Simulation summary

| formula | space group | theory | remark | heat of formation [eV atom⁻¹] |
|---|---|---|---|---|
| Br₁₂GeHf₂Sn | C2/m | r2SCAN+rVV10 | - | -1.45 |
| Ba₂O₆TaTl | Fm3̄m | HSE06 | - | -2.48 |
| Ra₂Se₄U | Pbam | r2SCAN+rVV10 | - | -1.97 |
| La₃Mg₅ | Im3̄m | r2SCAN | - | -0.05 |
| CdI₆Tl₄ | P4/mnc | r2SCAN, corrected for spin-orbit coupling | - | -0.69 |
| antiperovskite InLa₃N | Pm3̄m | r2SCAN+rVV10 | - | -1.06 |
| I₆In₂Sn | R3 | PBEsol+D3(BJ) | doubtful: it includes the strain energy of another functional's geometry | -0.83 |
| HfS₃SeTi | Cm | MS-PBEl | doubtful: it includes the strain energy of another functional's geometry | -1.37 |